Crystal  Space group  Theory  Compression modulus [GPa]
AlSc2Zn3  No. 194  r2SCAN  92
In14K3Mg20  No. 221  r2SCAN  41